Computed values

With PBEsol, we obtain for HgZn4Se2Te3 in R3m, #160 a lowest zone-center optical phonon frequency (negative if imaginary) of 18.94 cm⁻¹.
Calculations on lead zirconate titanate 50/50 in Cm, #8 (-1.5% (010) biaxial strain) with LDA yield a theoretical minimum direct band gap of 2.432 eV.
With r2SCAN+rVV10, we obtain for Zn3BeSe4 in I-42m a volume of 20.9 A^3/atom.
With r2SCAN+rVV10, we obtain for a neutral vacancy on the Te sublattice (V_Te) in Cd3ZnTe4 in I-42m, #121 (Te-rich) a formation enthalpy of 2.72 eV.
Calculations on a neutral Ni-on-S antisite (Ni_S) (site 2 of 4) in Zr2NiS4 in Cm, #8 (35-atom cell, chemical potentials of the pure elements) with MACE-MPA-0 (machine-learned potential) yield a formation enthalpy of 3.70 eV.
With HSE06, we obtain for W vacancy in Sr3W2O9 in C2/c a (-/0) charge transition level above the VBM of 1.60 eV, a (-/0) charge transition level below the CBM of 2.70 eV, a (2-/-) charge transition level above the VBM of 2.58 eV, a (2-/-) charge transition level below the CBM of 1.71 eV, a (6-/2-) charge transition level above the VBM of 3.16 eV and a (6-/2-) charge transition level below the CBM of 1.14 eV.
With r2SCAN+rVV10, we obtain for PtS2Cl6 in P-1, #2 an electron effective mass m_n* (density of states) of 2.0 m_e, an effective conduction band density of states (300 K) of 6.8e+19 cm^-3, an energy distance from the lowest conduction band to the next of 0.22 eV, an effective mass of a hole (m*_h) of 2.8 m_e, a m_h* (DOS) of 8.2 m_e and an effective valence band density of states (300 K) of 5.9e+20 cm^-3.
Calculations on MAX-phase V2GaN with r2SCAN+DMFT at 600 K with a fixed double counting, paramagnetic yield a gap in the paramagnetic DMFT spectral function of 0.0 eV and a m*/m_band (DMFT) of 1.30.
With r²SCAN, we obtain for the Ho 3d core level of KHoBeF6 in P2_1/m, #11 (reference: holmium, in space group 194) a XPS chemical shift of -0.73 eV, an initial-state contribution to the core-level shift of -4.83 eV and a BE shift due to core-hole screening of 4.10 eV.
Calculations on Sr2InNpO6 in P2_1/c, #14 with r2SCAN+U yield a nearest-neighbour Np–O distance of 2.12 Å, a nearest-neighbour In–O distance of 2.16 Å and a nearest-neighbour Sr–O distance of 2.51 Å.
Calculations on UFeH6 in C2/m, #12 with r²SCAN yield an energy above the convex hull of 0.0 meV per atom, a cohesive energy per atom of 3.26 eV atom⁻¹, a calculated density of 8.55 g/cm3 and a formation energy with SOC of -0.243 eV atom⁻¹.
Calculations on BaCoF4 in Cmc2_1, #36 with BLYP (remark: in its own antiferromagnetic order) yield a magnetic moment of 0.00 μ_B/atom.
Calculations on Sc5Pd9Si7 in P-6 with r²SCAN yield a volume-specific absorption cross-section σ_abs/V of a small sphere in H₂O (400–700 nm) of 16 μm²/μm³ and a volume-specific absorption cross-section σ_abs/V of a small sphere in H₂O (700–1350 nm) of 3.9 μm²/μm³.
Calculations on Hg2P3Cl in C2/c, #15 with r²SCAN yield a mean energy of the longitudinal polar phonons of 16 meV.
Calculations on Fm-3m Au(100) on P4/mmm FePd(001) with r2SCAN+rVV10 yield an interfacial work of separation of 3.72 J/m², a shortest interfacial contact distance of 2.57 Å and a contact potential difference V_CPD of 0.66 eV.
With r2SCAN+rVV10, we obtain for C11H17N3O4S in P-1, #2 an average Bader volume of C of 9.0 Å³, an average Bader volume of H of 5.2 Å³, an average Bader volume of O of 15.0 Å³, an average Bader volume of N of 14.5 Å³ and an average Bader volume of S of 31.1 Å³.